formula; system; method; remark; site-to-site standard deviation of the vertical transition level (+1 → 0) relative to the valence band maximum [eV]; site-to-site standard deviation of the vertical transition level (0 → +1) relative to the valence band maximum [eV]; site-to-site standard deviation of the vertical transition level (0 → -1) relative to the valence band maximum [eV]; site-to-site standard deviation of the vertical transition level (-1 → 0) relative to the valence band maximum [eV]
amorphous Y2O3; Sn on Y's site; HSE06 hybrid DFT; "this method missed its lab check; a learned potential made the glass"; 0.16; 0.26; 0.31; 0.29